CoGeIn2O6 in R3
functional: DFT-r2SCAN
cell volume V (hexagonal axes, 30 atoms): 334.3 Å³